Calculated properties

## Ba2SeSO6 (Pm, no. 6)
DFT-PBEsol results
volume of the conventional unit cell: 164.6 Å³
number of atoms in the cell: 10

## Sc$_5$AuNa$_6$O$_{12}$ (#2)
DFT-r2SCAN results
unit cell volume (24 atoms): 287.0 Å³

## GaInP$_2$ (#156)
DFT-PBEsol results
unit cell volume: 90.60 Å³
number of atoms in the cell: 4

## BaAl2RuO6 (P21/m)
MACE-MPA-0 (machine-learned potential) results
cell volume (20 atoms): 303.6 Å³
volume per atom: 15.18 Å³

## CaCuSb (P63/mmc)
DFT-PBEsol results
unit cell volume (6 atoms): 135.7 Å³
volume per atom: 22.61 Å³

## BaKAs (#216)
MACE-MPA-0 (machine-learned potential) results
cell volume V: 475.0 Å³
number of formula units Z: 4

## Co$_3$CrAs$_4$ (#6)
DFT-r2SCAN results
volume of the conventional unit cell: 113.1 Å³
number of atoms in the cell: 8

## MoCu$_2$Se$_4$ (#111)
r2SCAN+rVV10 results
conventional cell volume (7 atoms): 165.6 Å³

## In$_3$NiPd$_2$ (#123)
MACE-MPA-0 (machine-learned potential) results
cell volume V: 102.6 Å³
number of formula units Z: 1
volume per atom: 17.10 Å³

## SnGe8C (R3m)
GFN1-xTB (tight binding) results
cell volume V (hexagonal axes): 680.8 Å³
number of formula units Z: 3

## LaI$_3$ (#63)
r2SCAN+rVV10 results
unit cell volume (Z = 4): 625.0 Å³

## Cu$_3$Te$_2$ (#113)
DFT-r2SCAN results
unit cell volume (Z = 2): 204.1 Å³